Tl₁₁InI₈ in P4, tetragonal; PBE; cell volume (20 atoms) 873.6 Å³
Mg₂ScGa₃O₈ in Cm, monoclinic; MACE-MPA-0+D3(BJ) (machine-learned potential); conventional cell volume 309.8 Å³; number of formula units Z 2; volume per atom 11.07 Å³
TaVMoRu in P4mm, tetragonal; HSE06; unit-cell volume (4 atoms) 59.58 Å³
BaCu₂Al₃ in Cmcm, orthorhombic; r2SCAN+rVV10; unit-cell volume (Z = 4) 452.6 Å³
CuIn₂PS₂ in I4̄m2, tetragonal; PBE; volume of the conventional unit cell 280.6 Å³; number of atoms in the cell 12
TlSe-type In₀.₅Ga₀.₅Se; PET-OMAD-S (machine-learned potential); unit cell volume (16 atoms) 394.6 Å³
RbBr₃ in R3̄m, rhombohedral; r2SCAN0; unit cell volume (hexagonal axes) 622.9 Å³; number of formula units Z 3
Sc₂Rh₃In₂ in R3̄m, rhombohedral; HSE06; unit cell volume (hexagonal axes, 21 atoms) 382.5 Å³; volume per atom 18.21 Å³
BaCaZn₂ in R3m, rhombohedral; PBEsol; unit cell volume (hexagonal axes) 383.3 Å³; number of formula units Z 3
CeAgPO in R3̄m, rhombohedral; r2SCAN+rVV10; cell volume (hexagonal axes) 420.7 Å³; number of atoms in the cell 24; volume per atom 17.53 Å³
NaCl-type KBr; r2SCAN; unit cell volume 287.8 Å³; number of atoms in the cell 8
TaV₃C₂ in Imma, orthorhombic; r2SCAN; conventional cell volume 283.2 Å³; number of atoms in the cell 24; volume per atom 11.80 Å³
Nb₅C₆ in Cmmm, orthorhombic; r2SCAN; volume of the unit cell (Z = 2) 263.8 Å³
defect chalcopyrite HgAl₂Se₄; HSE06; volume of the unit cell 366.2 Å³; number of atoms in the cell 14
AgCuS in P6₃/mmc, hexagonal; vdW-DF2; unit cell volume (6 atoms) 115.5 Å³
InGeGaTe₃ in Fmm2, orthorhombic; BEEF-vdW; unit cell volume (Z = 4) 726.4 Å³
B1-MoN; r2SCAN+rVV10; unit cell volume (8 atoms) 80.61 Å³
CuScSn in P6₃mc, hexagonal; LDA; cell volume V 107.6 Å³; number of formula units Z 2
CaIn₂TeS₃ in C2, monoclinic; PET-MAD-S 1.6+D3(BJ) (machine-learned potential); unit cell volume (14 atoms) 376.3 Å³; volume per atom 26.88 Å³
SrSnNbN₃ in Cc, monoclinic; r2SCAN; conventional cell volume 491.5 Å³; number of atoms in the cell 24
CsMg₂Cd₂P₃ in P4mm, tetragonal; SCAN; unit cell volume 204.5 Å³; number of formula units Z 1; volume per atom 25.56 Å³
BaNi₂SiO₆ in P2₁/m, monoclinic; r2SCAN+U; volume of the conventional unit cell (80 atoms) 1055 Å³; volume per atom 13.19 Å³
Fe₆Al₂C in Fm3̄m, cubic; PBEsol; unit cell volume 383.8 Å³; number of atoms in the cell 36
TaC in P6₃/mmc, hexagonal; LDA; cell volume V 50.52 Å³; number of formula units Z 2